Task: estimate the r2SCAN+D3(BJ) result for Cd1 Mg1 O6 Sn4 (Pm) (biaxial ε_∥ = -1%, (001) plane).
Answer: maximum first-shell Mg–neighbour separation r_max 2.020 Å and out-of-plane strain ε_⊥ for the (001) orientation 1.310 %